Computed values

[r2SCAN] Cu3Si (space group Pmmn): cell volume V (8 atoms) = 93.04 Å³
[PBE] GaCuPt2 (space group Fm-3m): cell volume V (16 atoms) = 229.9 Å³, volume per atom = 14.37 Å³
[r2SCAN+rVV10] WCoP (space group Pnma): cell volume V (Z = 4) = 142.3 Å³
[r2SCAN+rVV10] rhombohedral FeBiO3 (space group R3c): cell volume V (hexagonal axes, 30 atoms) = 367.6 Å³
[PET-OMat-S (machine-learned potential)] ZrAg3Se4 (space group Fmm2): cell volume V (Z = 4) = 892.0 Å³
[MACE-MPA-0 (machine-learned potential)] RhGa2Al6 (space group P-62m): cell volume V (9 atoms) = 146.9 Å³
[r2SCAN] orthorhombic VCeO3: cell volume V = 237.6 Å³, number of formula units Z = 4, volume per atom = 11.88 Å³
[PET-OMat-S (machine-learned potential)] SnPb2SeTe2 (space group P-3m1): cell volume V = 196.7 Å³, number of formula units Z = 1
[r2SCAN+rVV10] 211 MAX phase AlV2C: cell volume V = 94.08 Å³, number of formula units Z = 2, volume per atom = 11.76 Å³
[BLYP] Ba2InNbO6 (space group Fm-3m): cell volume V = 608.5 Å³, number of atoms in the cell = 40
[CHGNet 0.3.0+D3(BJ) (machine-learned potential)] beta-Li3N (space group P63/mmc): cell volume V (8 atoms) = 64.41 Å³
[PBEsol] IrAl3 (space group P63/mmc): cell volume V = 122.0 Å³, number of formula units Z = 2